Calculated properties

| Crystal | Symmetry | Method | Result |
|---|---|---|---|
| SnMo$_2$Ti | No. 40 | r2SCAN | electrons per atom (filled shells, Ti 3d) 2.9; band centre from the Fermi level (filled shells, Ti 3d) -1.61 eV; electrons per atom (filled shells, Mo 4d) 5.4; band centre from the Fermi level (filled shells, Mo 4d) -2.11 eV; electrons per atom (filled shells, Sn 5s) 1.2; band centre from the Fermi level (filled shells, Sn 5s) -8.58 eV |
| Cu$_4$Er$_3$Si$_4$ | No. 71 | r2SCAN | electrons per atom (filled shells, Er 5d) 2.4; band centre from the Fermi level (filled shells, Er 5d) -2.89 eV; electrons per atom (filled shells, Cu 3d) 9.7; band centre from the Fermi level (filled shells, Cu 3d) -3.54 eV; electrons per atom (filled shells, Si 3p) 3.3; band centre from the Fermi level (filled shells, Si 3p) -3.06 eV |
| Sc3NiCu2Zn3 | P-62m | r2SCAN | electrons per atom (filled shells, Sc 3d) 2.0; band centre from the Fermi level (filled shells, Sc 3d) -1.86 eV; electrons per atom (filled shells, Ni 3d) 9.0; band centre from the Fermi level (filled shells, Ni 3d) -1.86 eV; electrons per atom (filled shells, Cu 3d) 9.7; band centre from the Fermi level (filled shells, Cu 3d) -3.54 eV |
| Bi$_{12}$Ru$_4$Sr | No. 204 | r2SCAN+rVV10 | electrons per atom (filled shells, Ru 4d) 7.6; band centre from the Fermi level (filled shells, Ru 4d) -1.66 eV; electrons per atom (filled shells, Bi 6s) 1.8; band centre from the Fermi level (filled shells, Bi 6s) -10.63 eV; electrons per atom (filled shells, Bi 6p) 3.2; band centre from the Fermi level (filled shells, Bi 6p) -2.51 eV |